Calculated properties

wurtzite BeSe, interstitial Cu atom (Cu_i), growth conditions most conducive to defect formation by r2SCAN with HSE06 band edges => defect formation energy at mid-gap 2.81 eV